DFT results

Crystal	Symmetry	System	Method	Result
junction between BaSnO₃ and SrZrO₃, (001) orientation, at the in-plane lattice constant of BiInO₃	-	-	a dielectric-dependent hybrid with spin–orbit coupling	valence band offset ΔE_v (positive if lower in SrZrO₃) -0.047 eV; calculated band gap of BaSnO₃ 3.210 eV; calculated band gap of SrZrO₃ 5.918 eV
CsPrS₂	P6₃/mmc	-	r²SCAN+rVV10	incompressibility 43 GPa
Nb₂Ru₃Pd₃	Pmmm	-	r2SCAN meta-GGA	energy width ΔE of the hyperbolic window 0.00 eV; mean ε2 over 800–2500 nm (interband only, no Drude term) 47
CaAuIn₃	I4mm	-	r2SCAN meta-GGA	average QTAIM charge of Ca 1.45 e; average QTAIM charge of Au -1.31 e; average QTAIM charge of In -0.05 e
LaAc3Al4O12	R-3m	-	r²SCAN shifted to the HSE06 gap	threshold energy for direct absorption of 1 per micrometer 5.84 eV; calculated absorption onset relative to the band gap 0.48 eV; threshold energy for direct absorption of 10 per micrometer 6.84 eV; direct-transition absorption coefficient α(589 nm) 0.00 per μm; ideal solar cell efficiency for a 0.5 μm thick absorber with direct absorption only 0.0 %
ordered SnS₁.₅Se₀.₅	C2/m	+2% biaxial strain parallel to (001)	r²SCAN+D3(BJ)	longest center-to-vertex distance in the Sn coordination polyhedron 2.699 Å; lattice strain Δd/d_0 of the (001) planes -1.227 %
Fe3Al2Sn	P-3m1	-	DFT (PBEsol)	frequency of the lowest Γ-point optical mode (negative values denote imaginary frequencies) 158.4 cm⁻¹
RbCrSnS₄	Pm	-	r²SCAN+rVV10	critical temperature for antiferromagnetic order 80 K; MFA critical temperature T_c 188 K; Curie–Weiss temperature 21 K; magnon bandwidth 54 meV; maximum magnon velocity v_max 14 km s⁻¹
MnP₂S₆	C2	calculated at 300 K	r²SCAN+rVV10	κ_L 10 W/mK; phonon thermal conductivity of the isotopically pure crystal 10 W/mK; κ_L at 100 nm grain size 5.6 W/mK; phonon thermal diffusivity D_ph 6.0 mm²/s; isochoric heat capacity per unit volume 1.67 MJ/(m³ K); heat-capacity-weighted anharmonic phonon linewidth as a percentage of frequency 0.71
Cs₃(HSeO₄)(SeO₄)	P2₁/m	-	r²SCAN shifted to the HSE06 gap	n(0) 1.63; clamped-ion dielectric permittivity ε(∞) 2.64; real refractive index (589 nm) 1.64; double refraction at long wavelengths 0.046; double refraction for 589 nm light 0.048; Abbe's number 59
AgCuAu₂Sn₂	Immm	-1% strain applied along the [100] axis	r2SCAN meta-GGA	average volume per atom 19.2 A^3/atom
V₂TiWS₈	Pmm2	-	rVV10	incompressibility 52 GPa